Calculated properties

crystal	symmetry	theory	unit cell volume [Å³]	number of atoms in the cell
tetragonal TaCuAl$_{2}$	P4/mmm, tetragonal	PET-OMAD-S (machine-learned potential)	58.35	4
cubic SrSnO3	Pm-3m	PBE	69.52	5